Simulation summary

Task: estimate the DFT-LDA result for an AlNi<sub>2</sub>Mg(110) slab in No. 123 (film thickness 8.1 Å).
Answer: density of states within about 0.2 eV of the Fermi level 0.597 states/eV per atom

Q: What does r2SCAN meta-GGA give for an ε-VO<sub>5</sub>P(010) slab in No. 9 (top layer half a plane of O, then V)?
A: The filled surface states above valence top is 0.41 eV and the tensile surface stress averaged over directions is -0.6 N/m.

Q: What does r²SCAN+U and HSE06 give for Cu<sub>8</sub>Fe<sub>2</sub>O<sub>21</sub>P<sub>4</sub> in No. 5?
A: The strongest infrared line is 994 cm-1, the strongest infrared line's intensity is 3220 km/mol, the total infrared intensity is 27978 km/mol and the highest polar longitudinal frequency is 1139 cm-1.

Task: estimate the HSE06 hybrid DFT result for NaLaTi2O6 in C2/m.
Answer: mean distance from the Na site to its 4 nearest neighbours 2.373 Å